First-principles data

Crystal; Symmetry; Functional; Result
W5Nb3; I-4m2; r2SCAN; unit-cell volume (16 atoms) 264.5 Å³
PtTe2; P-3m1; r²SCAN+D3(BJ); "conventional cell volume 74.15 Å³; number of atoms in the cell 3"